formula  space group  system  theory  remark  result
Fm-3m Co₂MnAl(100) deposited on Fm-3m Cu(100)  -  -  r²SCAN+rVV10  -  work of separation W_sep 3.30 J m-2; shortest interatomic distance across the interface 2.33 angstrom; work function difference (Co₂MnAl minus Cu) -0.238 eV
C₁₀H₅ClF₂N₂OS  #2  -  r²SCAN+rVV10  -  mean C Bader volume 9.1 Å³; mean H Bader volume 5.0 Å³; mean O Bader volume 16.7 Å³; mean N Bader volume 14.7 Å³; mean S Bader volume 23.6 Å³; mean Cl Bader volume 31.8 Å³
Mg2Ag3Ga8  C2/m  -  r²SCAN  -  L* (CIELAB colour) 89; a* (CIELAB colour) 0.00; b* value 0.00; C* 0.00
CaZrO3  Amm2  -  HSE06+BSE  -  optical transition energy (median) 7.659 eV
Hf₂NbIr  #123  -  r²SCAN  -  spectral width of the indefinite-permittivity range 0.00 eV; interband ε2 averaged over 800–2500 nm 48
MnGa4  Im-3m  at 2 GPa  rSCAN  -  average volume per atom 16.9 Å3/atom
AlTi₂VO₆  #1  -  r²SCAN+U  -  E(VB) − E(VB−1) in the spin channel of the valence-band maximum 0.30 eV
AlB2-type DyGa₂  -  -  r²SCAN  -  plasma frequency 4.90 eV; root-mean-square Fermi velocity 7.25 ×10⁵ m/s; ρλ 15.3 ×10⁻¹⁶ Ω m²; lowest Drude plasma frequency 4.31 eV; highest plasma frequency ωp in any direction 5.17 eV; resistivity scaling figure of merit ρλ for the best axis 14.2 ×10⁻¹⁶ Ω m²
P6₃/mcm Ti₅Si₃(10-11) on a Pbam Bi₂Al₄O₉(001) substrate  -  -  r²SCAN+rVV10 with HSE06 band edges  this method failed a lab check: a barrier's change between two metals on one substrate  electron barrier height 1.02 eV; hole barrier height 2.84 eV
V2MoPd  P4/mmm  -  r²SCAN + spin-orbit coupling  -  magnetocrystalline anisotropy constant -0.28 MJ/m³; magnetic anisotropy energy (MAE) -0.051 meV per magnetic atom
Ti2Pd3Al  Cmmm  -  r²SCAN  -  product of resistivity and electron mean free path along the least favourable axis 28.7 ×10⁻¹⁶ Ω m²
BaIrSn  #14  -  r²SCAN  -  absorptive part of the interband relative permittivity at 3 eV 9.8; absorptive part of the interband relative permittivity at 5 eV 6.1
La₈Sb₄AsSe₃  #166  -  r²SCAN+rVV10  -  product of resistivity and electron mean free path along the least favourable axis 25.5 ×10⁻¹⁶ Ω m²
ordered Zn₀.₅Cd₀.₅Cl₂  #17  -  r²SCAN  doubtful: two programs disagree under PBEsol  average volume per atom 28.0 Å3/atom
CsNaTiO₃  #63  -  r²SCAN  -  G 27.9 GPa; elastic modulus 72.7 GPa; lateral contraction ratio ν 0.30; crystal density 4.41 g/cm3; K 55.2 GPa; universal anisotropy index A^U 3.4
Ca₃Fe₂Re₂O₁₂  #1  -  r²SCAN  -  average volume per atom 11.7 Å3/atom
Ba₂MoO₅  #33  -  r²SCAN  -  thermal pressure coefficient along the a axis at 300 K 2.9 MPa/K; thermal pressure coefficient along the b axis at 300 K 3.2 MPa/K; compressive thermal stress along c per unit temperature rise in a fixed cell at 300 K 2.7 MPa/K
Li₃Pa₂TiSe₆  #12  -  r²SCAN  -  density of states at the Fermi energy including spin-orbit interaction 0.35 per eV per atom
Nb₂Pt₉Cu  #123  -  r²SCAN  -  average volume per atom 15.3 Å3/atom
Cs₄AgAuAs₂  #12  -  r²SCAN+rVV10 shifted to the HSE06 gap  -  calculated absorption threshold measured from the band-gap energy 0.25 eV; photon energy at which the direct absorption coefficient reaches 10 μm⁻¹ 2.31 eV; direct absorption coefficient at 589 nm 6.1 per μm; ideal solar conversion efficiency of a 0.5 micron thick PV cell without phonon-assisted absorption 24.8 %
TiTaNb  #156  -  r²SCAN  -  logarithmic volume derivative of the magnetic moment 12.0; K 154 GPa
D03 TaW₃  -  -  r²SCAN  without LO-TO splitting  maximum zone-center phonon frequency (no LO-TO splitting) 207 cm^-1
I4₁md NbP(001) deposited on Fd-3m YRh₂(100)  -  -  r²SCAN+rVV10  -  shortest interatomic distance across the interface 2.43 angstrom
BaMg₄Si₃  #123  -  r²SCAN  -  average on-site force constant of Ba 72 N/m; average on-site force constant of Mg 73 N/m; average on-site force constant of Si 105 N/m
L12 ScPt₃  -  -  rVV10  -  magnetic moment 0.00 μB/atom
BaLa₂S₄  #122  at 300 K  r²SCAN+rVV10  -  frequency at 50% cumulative lattice thermal conductivity 41 cm^-1; frequency at 90% cumulative lattice thermal conductivity 108 cm^-1
ZnGa₂S₄  #111  Zn_Ga  r²SCAN with HSE06 band edges  further charges may be stable  (-1/0) charge transition level above the VBM 0.72 eV; (-1/0) charge transition level below the CBM 2.45 eV
ScTaNbO₆  #102  -  r²SCAN shifted to the HSE06 gap  -  n(E ⊥ c) at 589 nm 2.45; refractive index nc at 589 nm 2.79
V₃GeC  #63  -  r²SCAN  -  % change in a per 1% change in cell volume 0.26; relative change in lattice constant b (%) for a volume expansion of 1% 0.52; Δc/c0 in percent at a ΔV/V0 of 1% 0.22
ZrW2N4  Pnnm  (130) surface  r²SCAN  -  E_vac − EF 4.33 eV
Zr6PdBi2  P-62m  -  r²SCAN  -  N_4d(EF) of Zr in states/(eV·Zr atom) 0.84; N_4d(EF) of Pd in states/(eV·Pd atom) 0.17; N_6s(EF) of Bi in states/(eV·Bi atom) 0.006; N_6p(EF) of Bi in states/(eV·Bi atom) 0.058
VP₂  #12  mobile holes (h⁺)  r²SCAN + spin-orbit coupling  The undoped crystal's own electrons and holes change the coefficient by 10 μV/K or more up to 10²¹ per cm³ at 300 K, up to 10²¹ at 600 K and up to 10²¹ at 900 K, and the second set's often at heavier doping and lower temperature too. Those values, of which some even have their sign reversed, hang on the overlap, and on giving electrons and holes the same relaxation time. r2SCAN can close a real gap. HSE06 gives these bands no gap  absolute Seebeck coefficient S(T = 900 K) at doping level N = 1e+18 cm⁻³ -7 μV K⁻¹; absolute Seebeck coefficient S(T = 900 K) at doping level N = 1e+19 cm⁻³ -6 μV K⁻¹; absolute Seebeck coefficient S(T = 900 K) at doping level N = 1e+20 cm⁻³ 0 μV K⁻¹; absolute Seebeck coefficient S(T = 900 K) at doping level N = 1e+21 cm⁻³ 50 μV K⁻¹